First-principles data

trigonal CsScMo2O8 (space group P-3m1, trigonal); r²SCAN+U; volume of the conventional unit cell: 238.6 Å³; number of formula units Z: 1
51R-SiC (space group R3m, rhombohedral); non-SCC DFTB (tight binding); volume of the conventional unit cell (hexagonal axes): 1075 Å³; number of formula units Z: 51; volume per atom: 10.54 Å³
orthorhombic YPb2TaO6 (space group Amm2, orthorhombic); PW91; volume of the conventional unit cell (Z = 2): 320.5 Å³
PdIn2 (space group Immm); PBEsol; volume of the conventional unit cell (6 atoms): 115.7 Å³
rhombohedral ordered CdS0.2Te0.8 (space group R3m, rhombohedral); PET-OMat-S (machine-learned potential); volume of the conventional unit cell (hexagonal axes, 30 atoms): 1026 Å³
trigonal SbI3; PBE+D3(BJ); volume of the conventional unit cell (hexagonal axes): 968.6 Å³; number of atoms in the cell: 24; volume per atom: 40.36 Å³
Ag2SiS3 (space group P21/c); r2SCAN; volume of the conventional unit cell (Z = 4): 515.7 Å³
orthorhombic InGa2BP4 (space group Imm2, orthorhombic); PET-OMAD-S (machine-learned potential); volume of the conventional unit cell (32 atoms): 606.9 Å³
WMoSi4 (space group P4/mmm); PET-OMat-S (machine-learned potential); volume of the conventional unit cell: 81.78 Å³; number of formula units Z: 1
Si2ON2 (space group Cmc21); r2SCAN; volume of the conventional unit cell: 237.4 Å³; number of atoms in the cell: 20; volume per atom: 11.87 Å³
hexagonal Ba2SrBr6 (space group P-62m, hexagonal); PET-MAD-S 1.6 (machine-learned potential); volume of the conventional unit cell: 293.2 Å³; number of formula units Z: 1
hexagonal Tc3B4C (space group P-6m2, hexagonal); r2SCAN; volume of the conventional unit cell: 73.52 Å³; number of formula units Z: 1
rhombohedral ordered CdS0.25Se0.25Te0.5 (space group R3m, rhombohedral); PBEsol; volume of the conventional unit cell (hexagonal axes): 723.0 Å³; number of atoms in the cell: 24
hexagonal WSe2 (space group P-6m2, hexagonal); GFN1-xTB (tight binding) (remark: doubtful: it relaxed to a cell whose proportions differ from the given one's by over 8%); volume of the conventional unit cell (9 atoms): 174.8 Å³; volume per atom: 19.42 Å³
tetragonal CsRbK2S2 (space group P4mm, tetragonal); r2SCAN; volume of the conventional unit cell: 209.9 Å³; number of formula units Z: 1
orthorhombic Rb2TiO3 (space group Cmcm, orthorhombic); r²SCAN+rVV10; volume of the conventional unit cell (Z = 4): 410.9 Å³